We ran DFT (r2SCAN) on ScGa intermetallic (Cmcm) and found that its max. phonon frequency is 248 1/cm, its centroid of the phonon DOS is 167 1/cm, its θD (from mean phonon frequency) is 320 K, its widest gap in the phonon density of states is 0 1/cm, its zero-point vibrational energy is 31.0 meV per atom and its constant-volume specific heat capacity at 298 K is 0.411 J/(g K).
When Ca2AlNbO6 (calcium aluminum niobium oxide) (C2/m) is calculated with DFT (r2SCAN), the b-axis hole effective mass is 1.2 mₑ, the m*h,∥c is 1.3 mₑ and the hole effective mass along a* is 20 mₑ.
We ran r2SCAN with HSE06 band edges on the B vacancy (V_B) in magnesium boron nitride (P4/mmm) (remark: further charges may be stable) and found that its number of singly occupied orbitals in the +1 charge state is 0.00, its number of singly occupied orbitals in the -1 charge state is 0.00 and its number of singly occupied orbitals in the -2 charge state is 1.
When chalcopyrite silver thiogallate (I-42d) (at 300 K) is calculated with DFT (r2SCAN), the frequency ω at which the normalized cumulative κL reaches 50% is 32 1/cm and the frequency ω at which the normalized cumulative κL reaches 90% is 117 1/cm.